DFT results

| crystal | symmetry | theory | result |
|---|---|---|---|
| AgCdAlTe₃ | C222 | DFT (r2SCAN) | volume of the unit cell (Z = 4) 771.1 Å³ |
| InGa₄P₅ | R3m | GFN1-xTB (tight binding) | volume of the unit cell (hexagonal axes) 689.7 Å³; number of formula units Z 3; volume per atom 22.99 Å³ |
| KSrP | F4̄3m | DFT (r2SCAN) | volume of the unit cell (Z = 4) 406.3 Å³ |
| zinc-blende GaP | F-43m | GFN1-xTB (tight binding) | volume of the unit cell 180.2 Å³; number of atoms in the cell 8; volume per atom 22.52 Å³ |
| magnesium gallate | Cmcm | r²SCAN0 | volume of the unit cell (Z = 4) 256.4 Å³; volume per atom 9.156 Å³ |
| BaFe₂Si₂ | I4/mmm | DFT-PBEsol | volume of the unit cell (10 atoms) 182.8 Å³ |
| YbGeP₂ | P3m1 | DFT (r2SCAN) | volume of the unit cell (4 atoms) 103.4 Å³ |
| CaMg2SbN | P4/mmm | DFT (r2SCAN) | volume of the unit cell (5 atoms) 92.80 Å³; volume per atom 18.56 Å³ |
| LiVMoN₃ | P6₃mc | DFT (r2SCAN) | volume of the unit cell (12 atoms) 109.8 Å³; volume per atom 9.150 Å³ |
| rock-salt ZnS | Fm-3m | DFT-PBEsol | volume of the unit cell (Z = 4) 126.6 Å³; volume per atom 15.82 Å³ |
| monoclinic lanthanum phosphate | - | MACE-MPA-0 (a learned potential that was trained on PBE), at its own relaxed structure and not DFT's | volume of the unit cell (24 atoms) 315.6 Å³ |
| CuGePS | R3m | HSE06+D3 | volume of the unit cell (hexagonal axes, Z = 3) 217.9 Å³ |
| tetragonal BaNi₂As₂ | I4/mmm | DFT-PBEsol | volume of the unit cell (Z = 2) 193.0 Å³ |
| Fe₅NiSi₂ | P4̄m2 | DFT (r2SCAN) | volume of the unit cell 88.64 Å³; number of atoms in the cell 8 |
| Ru2Cu3Pt5Al4 | Amm2 | MACE-MPA-0 (machine-learned potential) | volume of the unit cell (28 atoms) 403.6 Å³; volume per atom 14.41 Å³ |
| Y2AsSb | P3m1 | DFT-PBEsol | volume of the unit cell 212.5 Å³; number of formula units Z 2 |
| CaMgLa₄Zn₆ | I4/mmm | DFT (LDA) | volume of the unit cell 538.0 Å³; number of atoms in the cell 24 |
| NdCo₂Ge₂ | I4/mmm | DFT (r2SCAN) | volume of the unit cell (Z = 2) 166.5 Å³ |
| Ru₇Ga₃ | C2/m | hybrid DFT (HSE06) | volume of the unit cell (Z = 2) 271.2 Å³ |
| NaBaScMoO6 | F-43m | DFT (r2SCAN) | volume of the unit cell (40 atoms) 520.0 Å³; volume per atom 13.00 Å³ |
| AlB2-type CrB2 | P6/mmm | SCAN | volume of the unit cell 23.50 Å³; number of atoms in the cell 3 |
| SrAlPt2Sn | I-4m2 | SCAN | volume of the unit cell (Z = 2) 209.6 Å³ |
| zinc telluride | P6₃mc | PET-OMAD-S (machine-learned potential) | volume of the unit cell (20 atoms) 560.2 Å³ |
| ScZn2NiB | P4/mmm | DFT (r2SCAN) | volume of the unit cell (Z = 1) 66.75 Å³ |
| MgNb₂O₅ | Cmcm | DFT-PBEsol | volume of the unit cell (Z = 4) 394.3 Å³ |
| D019 NbCo₃ | - | DFT (r2SCAN) | volume of the unit cell 96.48 Å³; number of formula units Z 2; volume per atom 12.06 Å³ |
| Cu₆Sn | R3̄m | DFT (r2SCAN) | volume of the unit cell (hexagonal axes) 273.6 Å³; number of formula units Z 3 |
| ScCo2Be3 | P6/mmm | DFT (r2SCAN) | volume of the unit cell 66.42 Å³; number of atoms in the cell 6 |
| Ag₃I₂Cl | Imm2 | r²SCAN+rVV10 | volume of the unit cell 375.0 Å³; number of formula units Z 2 |
| BaSrZr2O6 | R3 | r²SCAN+D3(BJ) | volume of the unit cell (hexagonal axes) 464.0 Å³; number of formula units Z 3; volume per atom 15.47 Å³ |
| NaTl₃V₂O₆F₂ | P3̄m1 | r²SCAN+rVV10 | volume of the unit cell (Z = 1) 231.1 Å³ |
| PbAuO₂ | P1̄ | vdW-DF-cx | volume of the unit cell (Z = 2) 134.7 Å³ |